We ran PBEsol+DMFT on MnGa3 in P42/mnm and found that its electronic heat capacity coefficient γ is 16.120 mJ/(mol K²). When SmSnF₇ in No. 14 is calculated with r2SCAN, the isochoric heat capacity (50 K) is 43.2 J/(mol K), the isochoric heat capacity (100 K) is 101.7 J/(mol K), the isochoric heat capacity (200 K) is 162.9 J/(mol K), the isochoric heat capacity (298 K) is 189.0 J/(mol K), the isochoric heat capacity (600 K) is 214.2 J/(mol K) and the isochoric heat capacity (1000 K) is 220.5 J/(mol K). We ran r2SCAN on Li₂Sr₃ in No. 136 and found that its cohesive energy is 1.71 eV/atom, its states at Fermi level is 0.75 per eV per atom, its unenhanced Sommerfeld coefficient is 8.90 mJ/(mol K²) and its density is 2.16 g/cm³. When La₂Ni₄ZnSn₃ in No. 115 is calculated with r2SCAN, the energy above hull is 26 meV/atom, the cohesive energy is 4.29 eV/atom, the states at Fermi level is 0.67 per eV per atom, the unenhanced Sommerfeld coefficient is 15.9 mJ/(mol K²), the density is 7.90 g/cm³ and the formation energy with spin-orbit coupling is -0.514 eV/atom. When ordered Mg₀.₁₂₅Zn₀.₈₇₅O in No. 8 is calculated with r2SCAN, the isochoric heat capacity (50 K) is 7.2 J/(mol K), the isochoric heat capacity (100 K) is 17.2 J/(mol K), the isochoric heat capacity (200 K) is 31.6 J/(mol K), the isochoric heat capacity (298 K) is 39.4 J/(mol K), the isochoric heat capacity (600 K) is 46.8 J/(mol K) and the isochoric heat capacity (1000 K) is 48.8 J/(mol K). We ran r2SCAN on Ni₁₂ZnGe₃ in No. 123 and found that its energy above hull is 6 meV/atom, its cohesive energy is 4.52 eV/atom, its states at Fermi level is 0.57 per eV per atom, its unenhanced Sommerfeld coefficient is 21.6 mJ/(mol K²) and its density is 9.29 g/cm³. When MgLuNi₂P₂ in No. 164 is calculated with PBEsol+DMFT, the electronic heat capacity coefficient γ is 5.010 mJ/(mol K²). When delafossite YCuO₂ in No. 166 is calculated with r2SCAN, the vibrational entropy (50 K) is 10.4 J/(mol K), the vibrational entropy (100 K) is 30.8 J/(mol K), the vibrational entropy (200 K) is 68.0 J/(mol K), the vibrational entropy (298 K) is 97.6 J/(mol K), the vibrational entropy (600 K) is 159.6 J/(mol K) and the vibrational entropy (1000 K) is 208.8 J/(mol K). When rock-salt tantalum carbide (TaC) in No. 225 is calculated with r²SCAN, quasi-harmonic to first order, at constant pressure, with the electrons' part, if any, the heat capacity at constant pressure at 300 K by r2SCAN is 38.0 J/(mol K). Experiment gives it a heat capacity of 36.76 J/(mol K) (rock salt (B1), 298 K). When Ni₂AgGa₂ in No. 127 is calculated with r2SCAN, the energy above hull is 91 meV/atom, the cohesive energy is 3.80 eV/atom, the states at Fermi level is 0.44 per eV per atom, the unenhanced Sommerfeld coefficient is 5.15 mJ/(mol K²) and the density is 9.13 g/cm³. When CaAc2InN in P4/mmm is calculated with r²SCAN+rVV10, the energy above hull is 0.0 meV/atom, the cohesive energy is 4.39 eV/atom, the states at Fermi level is 0.18 per eV per atom, the unenhanced Sommerfeld coefficient is 2.10 mJ/(mol K²), the density is 7.30 g/cm³ and the formation energy with spin-orbit coupling is -0.924 eV/atom. We ran PBEsol+DMFT on VNi in No. 221 and found that its electronic heat capacity coefficient γ is 18.452 mJ/(mol K²). We ran r²SCAN+U on AgMn₃O₈ in No. 12 and found that its isochoric heat capacity (50 K) is 37 J/(mol K), its isochoric heat capacity (100 K) is 98 J/(mol K), its isochoric heat capacity (200 K) is 181 J/(mol K), its isochoric heat capacity (298 K) is 226 J/(mol K), its isochoric heat capacity (600 K) is 275 J/(mol K) and its isochoric heat capacity (1000 K) is 290 J/(mol K). When χ-WCo₃ (uniaxial strain ∥ [0001]: -3%) is calculated with PBEsol+DMFT, the electronic heat capacity coefficient γ is 15.728 mJ/(mol K²). We ran PBEsol+DMFT on ErPdAs₂ in No. 129 (remark: not the ground state) and found that its electronic heat capacity coefficient γ is 5.644 mJ/(mol K²). We ran r²SCAN, harmonic, at constant volume on scandium monocarbide (ScC) in No. 59 and found that its harmonic heat capacity at 298 K by r2SCAN is 37.6 J/(mol K). We ran r2SCAN on EuGaSn in No. 194 and found that its isochoric heat capacity (50 K) is 36.9 J/(mol K), its isochoric heat capacity (100 K) is 59.4 J/(mol K), its isochoric heat capacity (200 K) is 70.2 J/(mol K), its isochoric heat capacity (298 K) is 72.6 J/(mol K), its isochoric heat capacity (600 K) is 74.4 J/(mol K) and its isochoric heat capacity (1000 K) is 74.7 J/(mol K). We ran r²SCAN+rVV10 on Rb₅SrBr₆ in No. 12 and found that its energy above hull is 64 meV/atom, its cohesive energy is 3.15 eV/atom, its states at Fermi level is 0.20 per eV per atom, its unenhanced Sommerfeld coefficient is 5.6 mJ/(mol K²) and its density is 3.37 g/cm³. When LaIn₃S₆ in No. 11 is calculated with r2SCAN, the isochoric heat capacity (50 K) is 70 J/(mol K), the isochoric heat capacity (100 K) is 148 J/(mol K), the isochoric heat capacity (200 K) is 213 J/(mol K), the isochoric heat capacity (298 K) is 231 J/(mol K), the isochoric heat capacity (600 K) is 245 J/(mol K) and the isochoric heat capacity (1000 K) is 248 J/(mol K). We ran PBEsol+DMFT on CoPt₃Ni₄ in No. 123 and found that its electronic heat capacity coefficient γ is 89.28 mJ/(mol K²). When Ni8Bi2P in Immm is calculated with PBEsol+DMFT, the electronic heat capacity coefficient γ is 28.35 mJ/(mol K²). We ran r2SCAN on HoWO₄Cl in No. 12 and found that its vibrational entropy (50 K) is 20.3 J/(mol K), its vibrational entropy (100 K) is 59.5 J/(mol K), its vibrational entropy (200 K) is 128.8 J/(mol K), its vibrational entropy (298 K) is 179.9 J/(mol K), its vibrational entropy (600 K) is 285.6 J/(mol K) and its vibrational entropy (1000 K) is 369.6 J/(mol K). When antifluorite Na2Se in Fm-3m is calculated with LDA, the mean linear thermal expansion coefficient at 300 K is 23.95 10⁻⁶/K, the mean Grüneisen parameter at 300 K is 1.286, the heat capacity at constant pressure at 300 K is 73.53 J/(mol K) and the entropy at 298.15 K is 107.91 J/(mol K). We ran r2SCAN on Ta2W2Ru in I4/mmm and found that its energy above hull is 23 meV/atom, its cohesive energy is 7.87 eV/atom, its states at Fermi level is 0.65 per eV per atom, its unenhanced Sommerfeld coefficient is 7.70 mJ/(mol K²), its density is 17.02 g/cm³ and its formation energy with spin-orbit coupling is -0.244 eV/atom.